Simulation summary

CdZn4S3Te2 in R3m, at 4 GPa | HSE | calculated band gap E_g 1.35 eV
ZrTiSe4 in P2/m, -2% biaxial strain in the (001) plane | vdW-DF-cx | calculated band gap E_g 0.00 eV
Fd-3m TiW(100) [bcc (100)] on I4/mmm Ba2HfS4(001) | r2SCAN+rVV10 | shortest distance across the interface 2.48 Å | interface dipole potential 1.51 eV
Ga₂MgS₂Se₂ in R3̄m, Zn replacing Ga (Zn_Ga) | HSE | (1+/1−) transition level above the valence band 0.74 eV | (1+/1−) transition level below the conduction band 1.64 eV
Cd2V2O7 in C2/m, (021) surface | r²SCAN | specific surface energy 0.65 J m-2
FMg₂N in R3̄m | r²SCAN | principal EFG component V_zz at the Mg site 2.53 ×10²¹ V/m² | magnesium electric field gradient (EFG) asymmetry parameter 0.00 | Mg NQCC (absolute value) 12.2 MHz | highest NQR transition frequency for Mg 3.66 MHz | principal EFG component V_zz at the N site 2.57 ×10²¹ V/m² | nitrogen electric field gradient (EFG) asymmetry parameter 0.00
vertical MoₓW₁₋ₓS₂ (x = 0.5)/InSe heterostructure of monolayers | r2SCAN+rVV10 with HSE06 band edges | conduction band discontinuity ΔE_c (positive if higher in Mo₀.₅W₀.₅S₂) 0.0307 eV
Cl₈CuMn₂Rb in P3̄ | r2SCAN+U+rVV10 | m_h* (ab plane) 2.2 m_0 | effective hole mass along the crystallographic c axis 6.1 m_0
Co₈CrHf₃ in R3m, neutral Hf vacancy defect (Vac_Hf) (next to 12 Co, 3 Cr and 1 Hf), 36-atom cell | GGA-PBEsol | electronic density of states near the Fermi level (within about 0.4 eV) 1.493 states/eV per atom | spin polarisation of the electronic states near the Fermi level 7.44 % | total spin moment m_s of the cell 9.092 Bohr magnetons | largest local spin magnetic moment μ_spin 2.357 Bohr magnetons
K₂NpSe₄Sn in P2/m | r2SCAN+rVV10 | electron m* (∥ b) 3.5 m_0 | m_e*[100] 6.3 m_0
LiSi2B in P42/nmc, holes | HSE06 + SOC | S at carrier concentration 1e+18 cm⁻³ and T = 300 K 335 uV/K | S at carrier concentration 1e+19 cm⁻³ and T = 300 K 152 uV/K | S at carrier concentration 1e+21 cm⁻³ and T = 300 K 70 uV/K
amorphous Zr82Sc18 oxide | r2SCAN+rVV10 (remark: a learned potential made the glass) | ⟨Z*⟩ of O -2.59 e | ⟨Z*⟩ of Sc 3.90 e | ⟨Z*⟩ of Zr 5.16 e
Cu2Au5Al in Pbam | r²SCAN | ε_2 at 3 eV excluding the intraband (Drude) term 8.5 | ε_2 at 5 eV excluding the intraband (Drude) term 5.0
C₃TaZr₂ in Immm | PET-MAD-S 1.6 (machine-learned potential) | average volume per atom 12.4 Å³/atom
O₃SiSn in R3̄, p-type carriers | r2SCAN + SOC | S at carrier concentration 1e+18 cm⁻³ and T = 300 K 388 uV/K | S at carrier concentration 1e+19 cm⁻³ and T = 300 K 199 uV/K | S at carrier concentration 1e+20 cm⁻³ and T = 300 K 62 uV/K
NpO₆ScY in P3̄1c | r²SCAN | energy above hull (E_hull) 32 meV atom⁻¹ | crystal binding energy relative to isolated atoms 6.78 eV per atom | crystallographic density D_x 6.27 g cm⁻³ | E_form (SOC) -3.530 eV per atom